Formula & Symmetry & Functional & Result \\
\hline
wurtzite-kesterite Ag₂ZnSiS₄ & - & the study of doping limits (r2SCAN, against HSE06's band edges) & n-type Fermi-level pinning position below the conduction band edge 1.17 eV; E_pin(p-type) − E_VBM 0.30 eV; doping limit (lesser of n-type and p-type) 0.30 eV \\
KCuHfS₃ & Cmcm & the study of doping limits (r2SCAN+rVV10, against HSE06's band edges) & n-type Fermi-level pinning position below the conduction band edge 0.16 eV; E_pin(p-type) − E_VBM -0.69 eV \\